Calculated properties

r²SCAN with HSE06 band edges predicts that Ba on Rb's site in Rb2Na3ReO6 (C2/m) (in the growth that favours it most) (remark: further charges may be stable) has a formation energy in the +1 charge state with the Fermi level at the valence band maximum of -2.48 eV and a formation energy in the 0 charge state with the Fermi level at the valence band maximum of 0.08 eV.
r²SCAN+rVV10 with HSE06 band edges gives F on Se's site in Na3Tm2InSe6 (C2/m) (site 8j at 0.24 0.34 0.73, in the growth that favours it most) a formation energy in the +1 charge state with the Fermi level at the valence band maximum of -0.53 eV and a formation energy in the -1 charge state with the Fermi level at the valence band maximum of 3.22 eV.
r²SCAN with HSE06 band edges gives the oxygen self-interstitial (O_i) in Mg3O4Zn (P-43m, #215) (at the allowed chemical potentials that minimize its formation energy) (remark: further charges may be stable) a formation energy in the +1 charge state with the Fermi level at the valence band maximum of 1.74 eV, a formation energy in the 0 charge state with the Fermi level at the valence band maximum of 2.55 eV, a formation energy in the -1 charge state with the Fermi level at the valence band maximum of 6.33 eV and a formation energy in the -2 charge state with the Fermi level at the valence band maximum of 10.11 eV.
r²SCAN with HSE06 band edges predicts that a selenium substitutional on sulfur (SeS) in Al2BiS4 (P4/nnc, #126) (at the allowed chemical potentials that minimize its formation energy) (remark: further charges may be stable) has a formation energy in the 0 charge state with the Fermi level at the valence band maximum of 0.02 eV.
r²SCAN with HSE06 band edges predicts that palladium on the antimony site (PdSb) in LaO6PdSb (P312, #149) (host decomposition products as atomic reservoirs) has a formation energy in the -1 charge state with the Fermi level at the valence band maximum of 3.07 eV.
r²SCAN with HSE06 band edges gives fluorine on the sulfur site (FS) in PbFCl-type FNdS (at the allowed chemical potentials that minimize its formation energy) (remark: further charges may be stable) a formation energy in the +1 charge state with the Fermi level at the valence band maximum of -1.73 eV and a formation energy in the 0 charge state with the Fermi level at the valence band maximum of 0.40 eV.
r²SCAN+rVV10 with HSE06 band edges gives hydrogen at an interstitial site (H_i) in AlIn2Sb3 (I-4m2, #119) (at the allowed chemical potentials that minimize its formation energy) a formation energy in the +1 charge state with the Fermi level at the valence band maximum of 1.42 eV and a formation energy in the -1 charge state with the Fermi level at the valence band maximum of 2.15 eV.
r²SCAN with HSE06 band edges gives a chlorine substitutional on oxygen (ClO) in monoclinic yttrium oxide (C2/m, #12) (2a position (0, 0, 0), optimal growth conditions for forming this defect) a formation energy in the +1 charge state with the Fermi level at the valence band maximum of -3.33 eV.
r²SCAN with HSE06 band edges predicts that an antimony substitutional on tin (SbSn) in Cu2HgS3SeSn (Cm, #8) (at the allowed chemical potentials that minimize its formation energy) (remark: further charges may be stable) has a formation energy in the +1 charge state with the Fermi level at the valence band maximum of 0.21 eV.
r²SCAN with HSE06 band edges predicts that the tin self-interstitial (Sn_i) in foordite tin niobate (at the allowed chemical potentials that minimize its formation energy) (remark: further charges may be stable) has a formation energy in the +4 charge state with the Fermi level at the valence band maximum of -3.75 eV and a formation energy in the +3 charge state with the Fermi level at the valence band maximum of -2.21 eV.
r²SCAN with HSE06 band edges gives a silicon substitutional on boron (SiB) in BBa3O3P (P6_3/mmc, #194) (at the allowed chemical potentials that minimize its formation energy) a formation energy in the +1 charge state with the Fermi level at the valence band maximum of 1.21 eV, a formation energy in the 0 charge state with the Fermi level at the valence band maximum of 1.73 eV and a formation energy in the -1 charge state with the Fermi level at the valence band maximum of 2.83 eV.
r²SCAN+rVV10 with HSE06 band edges gives a manganese substitutional on calcium (MnCa) in Ca3SrTe4 (Cmmm, #65) (2b lattice site, (x, y, z) = (0.5, 0, 0), growth limit where this defect forms most easily) a formation energy in the -1 charge state with the Fermi level at the valence band maximum of 2.91 eV.
r²SCAN with HSE06 band edges predicts that N on S's site in CuIn2PS2 (I-4m2) (in the growth that favours it most) (remark: further charges may be stable) has a formation energy in the 0 charge state with the Fermi level at the valence band maximum of 2.91 eV and a formation energy in the -1 charge state with the Fermi level at the valence band maximum of 3.39 eV.
r²SCAN with HSE06 band edges gives the cadmium self-interstitial (Cd_i) in cadmium pyroborate (P-1, #2) (at the allowed chemical potentials that minimize its formation energy) (remark: further charges may be stable) a formation energy in the +2 charge state with the Fermi level at the valence band maximum of -3.10 eV, a formation energy in the +1 charge state with the Fermi level at the valence band maximum of 0.17 eV and a formation energy in the 0 charge state with the Fermi level at the valence band maximum of 3.31 eV.
r²SCAN with HSE06 band edges gives a nickel substitutional on platinum (NiPt) in cooperite (platinum(II) sulfide) (at the allowed chemical potentials that minimize its formation energy) (remark: further charges may be stable) a formation energy in the 0 charge state with the Fermi level at the valence band maximum of 0.16 eV.
r²SCAN+rVV10 with HSE06 band edges predicts that hydrogen at an interstitial site (H_i) in HgMg3Se4 (P-43m, #215) (at the allowed chemical potentials that minimize its formation energy) has a formation energy in the +1 charge state with the Fermi level at the valence band maximum of 0.07 eV and a formation energy in the -1 charge state with the Fermi level at the valence band maximum of 3.81 eV.
r²SCAN with HSE06 band edges gives a carbon substitutional on tin (CSn) in Ba3Sn2 (P4_32_12, #96) (at the allowed chemical potentials that minimize its formation energy) a formation energy in the +2 charge state with the Fermi level at the valence band maximum of 3.50 eV, a formation energy in the +1 charge state with the Fermi level at the valence band maximum of 3.44 eV, a formation energy in the 0 charge state with the Fermi level at the valence band maximum of 3.79 eV and a formation energy in the -1 charge state with the Fermi level at the valence band maximum of 4.39 eV.
r²SCAN with HSE06 band edges gives a magnesium substitutional on indium (MgIn) in Rh2O3(II)-type indium oxide (at the allowed chemical potentials that minimize its formation energy) a formation energy in the +3 charge state with the Fermi level at the valence band maximum of 1.56 eV, a formation energy in the 0 charge state with the Fermi level at the valence band maximum of 1.93 eV and a formation energy in the -1 charge state with the Fermi level at the valence band maximum of 2.93 eV.
r²SCAN with HSE06 band edges predicts that interstitial Zr in Zr2WO4(PO4)2 (Pbcn) (in the growth that favours it most) (remark: further charges may be stable) has a formation energy in the +4 charge state with the Fermi level at the valence band maximum of -8.14 eV and a formation energy in the +3 charge state with the Fermi level at the valence band maximum of -4.91 eV.
r²SCAN with HSE06 band edges gives Fe on Zn's site in zinc-blende ZnSe (F-43m) (in the growth that favours it most) a formation energy in the +1 charge state with the Fermi level at the valence band maximum of -0.42 eV, a formation energy in the 0 charge state with the Fermi level at the valence band maximum of 0.34 eV and a formation energy in the -1 charge state with the Fermi level at the valence band maximum of 2.71 eV.
r²SCAN+rVV10 with HSE06 band edges predicts that Nd on Mo's site in 2H-MoS2 (P63/mmc) (in the growth that favours it most) (remark: further charges may be stable; The perfect crystal gains by a distortion that a defect or a carrier set off in another calculation, so it is probably unstable at 0 K, and these numbers are for the undistorted form) has a formation energy in the 0 charge state with the Fermi level at the valence band maximum of 5.13 eV and a formation energy in the -1 charge state with the Fermi level at the valence band maximum of 5.28 eV.
r²SCAN with HSE06 band edges predicts that gallium on the indium site (GaIn) in Ga3InO6 (P-1, #2) (at the allowed chemical potentials that minimize its formation energy) has a formation energy in the +1 charge state with the Fermi level at the valence band maximum of -0.77 eV and a formation energy in the 0 charge state with the Fermi level at the valence band maximum of 0.01 eV.
r²SCAN with HSE06 band edges gives a fluorine substitutional on oxygen (FO) in Ag5O4PSe (P4/nmm, #129) (at the allowed chemical potentials that minimize its formation energy) a formation energy in the +1 charge state with the Fermi level at the valence band maximum of -0.40 eV and a formation energy in the 0 charge state with the Fermi level at the valence band maximum of 0.93 eV.
r²SCAN with HSE06 band edges gives F on O's site in Nd2Ti2O5S2 (I4/mmm) (site 8g at 0 0.5 0.1, in the growth that favours it most) (remark: further charges may be stable) a formation energy in the +1 charge state with the Fermi level at the valence band maximum of -1.38 eV.
r²SCAN with HSE06 band edges gives a titanium substitutional on tantalum (TiTa) in orthorhombic tantalum(V) nitride (equilibrated with the material's decomposition phases, lattice site 4c (0, 0.2, 0.25)) a formation energy in the +3 charge state with the Fermi level at the valence band maximum of -0.52 eV, a formation energy in the +2 charge state with the Fermi level at the valence band maximum of 0.57 eV, a formation energy in the +1 charge state with the Fermi level at the valence band maximum of 1.92 eV, a formation energy in the -1 charge state with the Fermi level at the valence band maximum of 2.90 eV and a formation energy in the -2 charge state with the Fermi level at the valence band maximum of 5.58 eV.
r²SCAN+rVV10 with HSE06 band edges gives an iron substitutional on indium (FeIn) in indium(III) selenide (Cc, #9) (4a position (0.03, 0.26, 0.5), optimal growth conditions for forming this defect) a formation energy in the +2 charge state with the Fermi level at the valence band maximum of 1.33 eV, a formation energy in the +1 charge state with the Fermi level at the valence band maximum of 0.78 eV, a formation energy in the 0 charge state with the Fermi level at the valence band maximum of 0.46 eV, a formation energy in the -1 charge state with the Fermi level at the valence band maximum of 1.54 eV and a formation energy in the -2 charge state with the Fermi level at the valence band maximum of 3.85 eV.
r²SCAN+rVV10 with HSE06 band edges predicts that O vacancy in C6H5K2NaO7 (P-1) (site 2i at 0.41 0.09 0.2, in equilibrium with the phases into which the crystal would decompose) (remark: further charges may be stable) has a formation energy in the +2 charge state with the Fermi level at the valence band maximum of -0.79 eV, a formation energy in the +1 charge state with the Fermi level at the valence band maximum of -0.60 eV and a formation energy in the 0 charge state with the Fermi level at the valence band maximum of -0.04 eV.
r²SCAN with HSE06 band edges gives N on C's site in 2H-SiC (P63mc) (in the growth that favours it most) (remark: further charges may be stable) a formation energy in the +1 charge state with the Fermi level at the valence band maximum of -1.16 eV and a formation energy in the 0 charge state with the Fermi level at the valence band maximum of 1.95 eV.
r²SCAN+rVV10 with HSE06 band edges predicts that selenium on the cadmium site (SeCd) in Cd4MgSe5 (I-4, #82) (at the allowed chemical potentials that minimize its formation energy) has a formation energy in the +2 charge state with the Fermi level at the valence band maximum of 0.77 eV, a formation energy in the +1 charge state with the Fermi level at the valence band maximum of 1.06 eV, a formation energy in the 0 charge state with the Fermi level at the valence band maximum of 1.67 eV, a formation energy in the -1 charge state with the Fermi level at the valence band maximum of 3.32 eV and a formation energy in the -2 charge state with the Fermi level at the valence band maximum of 5.08 eV.
r²SCAN+rVV10 with HSE06 band edges predicts that In on P's site in zinc-blende InP (F-43m) (in the growth that favours it most) has a formation energy in the +2 charge state with the Fermi level at the valence band maximum of 1.35 eV, a formation energy in the +1 charge state with the Fermi level at the valence band maximum of 1.62 eV, a formation energy in the 0 charge state with the Fermi level at the valence band maximum of 2.26 eV, a formation energy in the -1 charge state with the Fermi level at the valence band maximum of 3.25 eV and a formation energy in the -2 charge state with the Fermi level at the valence band maximum of 4.74 eV.
r²SCAN with HSE06 band edges gives the magnesium self-interstitial (Mg_i) in As4BaMg5 (P-3m1, #164) (at the allowed chemical potentials that minimize its formation energy) (remark: further charges may be stable) a formation energy in the +2 charge state with the Fermi level at the valence band maximum of -0.85 eV, a formation energy in the +1 charge state with the Fermi level at the valence band maximum of 0.47 eV and a formation energy in the 0 charge state with the Fermi level at the valence band maximum of 1.83 eV.
r²SCAN with HSE06 band edges predicts that a germanium-site vacancy (VGe) in GeN4SiZn2 (P2_1, #4) (host decomposition products as atomic reservoirs) has a formation energy in the -4 charge state with the Fermi level at the valence band maximum of 19.51 eV.